Calculations on CaPt3B (space group No. 187) with r2SCAN yield a Ca-site Vzz of 4.68 ×10²¹ V/m², an EFG asymmetry parameter η at the Ca site of 0.00, a Ca quadrupolar coupling magnitude of 4.61 MHz, a highest pure quadrupole resonance frequency of calcium of 0.989 MHz, a B-site Vzz of -0.51 ×10²¹ V/m² and an EFG asymmetry parameter η at the B site of 0.00. Calculations on NaAg2IrCl6 (space group No. 148) with r2SCAN yield a Cl-site Vzz of 17.2 ×10²¹ V/m², an EFG asymmetry parameter η at the Cl site of 0.38, a Cl quadrupolar coupling magnitude of 33.9 MHz and a highest pure quadrupole resonance frequency of chlorine of 17.4 MHz.